DFT results

1. ZrPd9Au2 (space group P4/mmm): r2SCAN E_hull 15 meV per atom, cohesive energy Ec 4.47 eV/atom, electronic DOS g(EF) 0.72 per eV per atom, band value of the electronic specific heat coefficient 20.4 mJ/(mol K²), theoretical density 12.7 g/cm³, formation enthalpy with spin-orbit coupling -0.350 eV/atom
2. CoNi14In (space group Amm2): r2SCAN E_hull 93 meV per atom, cohesive energy Ec 4.46 eV/atom, electronic DOS g(EF) 1.18 per eV per atom, band value of the electronic specific heat coefficient 44.6 mJ/(mol K²), theoretical density 9.30 g/cm³
3. CaPt2Al4 (space group Pnma): r2SCAN E_hull 55 meV per atom, cohesive energy Ec 4.89 eV/atom, electronic DOS g(EF) 0.35 per eV per atom, band value of the electronic specific heat coefficient 5.81 mJ/(mol K²), theoretical density 7.30 g/cm³, formation enthalpy with spin-orbit coupling -0.909 eV/atom
4. Ni2ZrTe3 (space group C2/m): r2SCAN E_hull 56 meV per atom, cohesive energy Ec 4.19 eV/atom, electronic DOS g(EF) 0.53 per eV per atom, band value of the electronic specific heat coefficient 7.44 mJ/(mol K²), theoretical density 6.82 g/cm³, formation enthalpy with spin-orbit coupling -0.548 eV/atom
5. Sr2Rh6As5 (space group I4/mmm): r2SCAN E_hull 1 meV per atom, cohesive energy Ec 4.70 eV/atom, electronic DOS g(EF) 0.44 per eV per atom, band value of the electronic specific heat coefficient 13.7 mJ/(mol K²), theoretical density 7.89 g/cm³
6. MgCo (space group Fd-3m): r2SCAN E_hull 42 meV per atom, cohesive energy Ec 3.18 eV/atom, electronic DOS g(EF) 0.75 per eV per atom, band value of the electronic specific heat coefficient 3.52 mJ/(mol K²), theoretical density 4.54 g/cm³
7. NiTe (space group P4/nmm): r2SCAN+rVV10 E_hull 38 meV per atom, cohesive energy Ec 3.88 eV/atom, electronic DOS g(EF) 0.57 per eV per atom, band value of the electronic specific heat coefficient 2.68 mJ/(mol K²), theoretical density 7.45 g/cm³, formation enthalpy with spin-orbit coupling -0.165 eV/atom; vs measured: NiTe (NiAs type, P63/mmc): formation enthalpy -8.52 kcal/mol, or -0.185 eV/atom (298 K); NiTe (P63/mmc): cohesive energy 660 kJ/mol (heats of formation); NiTe (imgreite, P63/mmc): density 8.47 g/cm³ (calculated from X-ray cell)
8. LaZn2In (space group Pmma): r2SCAN E_hull 51 meV per atom, cohesive energy Ec 2.77 eV/atom, electronic DOS g(EF) 0.36 per eV per atom, band value of the electronic specific heat coefficient 3.36 mJ/(mol K²), theoretical density 7.16 g/cm³
9. CaRh4As3 (space group P4/mmm): r2SCAN E_hull 38 meV per atom, cohesive energy Ec 4.80 eV/atom, electronic DOS g(EF) 0.40 per eV per atom, band value of the electronic specific heat coefficient 7.60 mJ/(mol K²), theoretical density 8.32 g/cm³
10. La8Rh5Pd (space group I-4): r2SCAN E_hull 0.0 meV per atom, cohesive energy Ec 5.23 eV/atom, electronic DOS g(EF) 0.62 per eV per atom, band value of the electronic specific heat coefficient 20.3 mJ/(mol K²), theoretical density 7.82 g/cm³
11. Ca5Cd3 (space group P4/mmm): r2SCAN E_hull 3 meV per atom, cohesive energy Ec 1.99 eV/atom, electronic DOS g(EF) 0.76 per eV per atom, band value of the electronic specific heat coefficient 14.40 mJ/(mol K²), theoretical density 3.53 g/cm³
12. La2Cu4AgSn3 (space group P-4m2): r2SCAN E_hull 25 meV per atom, cohesive energy Ec 4.05 eV/atom, electronic DOS g(EF) 0.37 per eV per atom, band value of the electronic specific heat coefficient 8.7 mJ/(mol K²), theoretical density 7.88 g/cm³, formation enthalpy with spin-orbit coupling -0.443 eV/atom
13. Ca6MgZn2 (space group Immm): r2SCAN E_hull 9 meV per atom, cohesive energy Ec 2.03 eV/atom, electronic DOS g(EF) 0.97 per eV per atom, band value of the electronic specific heat coefficient 20.52 mJ/(mol K²), theoretical density 2.22 g/cm³
14. Au2InBi2 (space group P6_3/mmc): r2SCAN+rVV10 E_hull 92 meV per atom, cohesive energy Ec 3.09 eV/atom, electronic DOS g(EF) 0.37 per eV per atom, band value of the electronic specific heat coefficient 4.30 mJ/(mol K²), theoretical density 11.93 g/cm³, formation enthalpy with spin-orbit coupling 0.002 eV/atom
15. HfMn4Sn (space group F-43m): r2SCAN E_hull 61 meV per atom, cohesive energy Ec 3.84 eV/atom, electronic DOS g(EF) 0.68 per eV per atom, band value of the electronic specific heat coefficient 9.60 mJ/(mol K²), theoretical density 9.05 g/cm³, formation enthalpy with spin-orbit coupling -0.085 eV/atom
16. LaY2Pt (space group Cmcm): r2SCAN E_hull 53 meV per atom, cohesive energy Ec 5.16 eV/atom, electronic DOS g(EF) 0.89 per eV per atom, band value of the electronic specific heat coefficient 8.44 mJ/(mol K²), theoretical density 7.19 g/cm³, formation enthalpy with spin-orbit coupling -0.689 eV/atom
17. Ti5Ga3Al (space group P6_3/mcm): r2SCAN E_hull 43 meV per atom, cohesive energy Ec 4.41 eV/atom, electronic DOS g(EF) 0.62 per eV per atom, band value of the electronic specific heat coefficient 13.14 mJ/(mol K²), theoretical density 5.51 g/cm³
18. CrMn4Co10Si5 (space group R-3m): r2SCAN E_hull 0.0 meV per atom, cohesive energy Ec 4.81 eV/atom, electronic DOS g(EF) 0.27 per eV per atom, band value of the electronic specific heat coefficient 12.6 mJ/(mol K²), theoretical density 7.64 g/cm³
19. ScRhPdGa (space group I-4m2): r2SCAN E_hull 30 meV per atom, cohesive energy Ec 5.03 eV/atom, electronic DOS g(EF) 0.29 per eV per atom, band value of the electronic specific heat coefficient 2.76 mJ/(mol K²), theoretical density 8.79 g/cm³
20. BaMnAgAs2 (space group I-4m2): r2SCAN E_hull 60 meV per atom, cohesive energy Ec 3.51 eV/atom, electronic DOS g(EF) 0.26 per eV per atom, band value of the electronic specific heat coefficient 3.05 mJ/(mol K²), theoretical density 6.27 g/cm³
21. RhSb2O6 (space group P4_2/mnm): r2SCAN E_hull 85 meV per atom, cohesive energy Ec 4.35 eV/atom, electronic DOS g(EF) 0.21 per eV per atom, band value of the electronic specific heat coefficient 4.50 mJ/(mol K²), theoretical density 6.87 g/cm³, formation enthalpy with spin-orbit coupling -1.276 eV/atom
22. TaMnRuSi (space group F-43m): r2SCAN E_hull 83 meV per atom, cohesive energy Ec 6.02 eV/atom, electronic DOS g(EF) 0.013 per eV per atom, band value of the electronic specific heat coefficient 0.12 mJ/(mol K²), theoretical density 11.43 g/cm³, formation enthalpy with spin-orbit coupling -0.481 eV/atom
23. Pd8Cu2Te (space group C2/m): r2SCAN E_hull 23 meV per atom, cohesive energy Ec 4.03 eV/atom, electronic DOS g(EF) 0.51 per eV per atom, band value of the electronic specific heat coefficient 13.3 mJ/(mol K²), theoretical density 11.18 g/cm³, formation enthalpy with spin-orbit coupling -0.131 eV/atom
24. TiVMnFe (space group P4mm): r2SCAN E_hull 61 meV per atom, cohesive energy Ec 4.48 eV/atom, electronic DOS g(EF) 0.56 per eV per atom, band value of the electronic specific heat coefficient 5.32 mJ/(mol K²), theoretical density 6.53 g/cm³